Compound, Space group, Theory, Elastic constant C13 [GPa], Elastic constant C33 [GPa], Elastic constant C44 [GPa], Poisson's ratio ν_H in the Hill approximation, Longitudinal sound velocity v_l (polycrystalline) [km/s], Transverse wave speed c_T in a polycrystalline solid [km/s]
Mg2LaTaO6, "R3, #146", r²SCAN, 69.47, 201.0, 59.77, 0.281, 5.883, 3.249